Formula & Symmetry & Functional & Conventional cell volume [Å³] & Number of atoms in the cell \\
\hline
SrRhSi6 & P4/mmm & MS-PBEl & 137.8 & 8 \\